Computed values

V6RuIr (Amm2)
functional: DFT-r2SCAN
field gradient Vzz (Ru): -4.40 ×10²¹ V/m²
field gradient's asymmetry (Ru): 0.11
quadrupole coupling size (Ru): 49.0 MHz
highest NQR line (Ru): 14.6 MHz

PdV2S4 (P-1)
functional: DFT-r2SCAN
elastic constant (C44): 55.8 GPa
elastic constant (C55): 29.4 GPa
elastic constant (C66): 49.2 GPa
elastic constant (C14): 15.5 GPa
elastic constant (C15): 13.3 GPa
elastic constant (C16): -6.4 GPa

amorphous Si65La35 oxide
functional: r2SCAN+rVV10
remark: a learned potential made the glass
density: 3.98 g/cm³

Ta2NiSi3 (Fmmm)
functional: DFT (LDA)
density of states within about 0.4 eV of the Fermi level: 0.487 states/eV per atom